Calculated properties

With DFT-HSE06, we obtain for Li2AlBS4 [I-4] a theoretical minimum direct band gap of 4.06 eV, a crystallographic density Dx of 2.16 g/cm³ and a decomposition energy (negative if stable) of 29 meV/atom.
With DFT-HSE06, we obtain for LiCd4As3 [R-3m] a theoretical minimum direct band gap of 0.16 eV and a theoretical band-gap energy (incl. SOC) of 0.00 eV.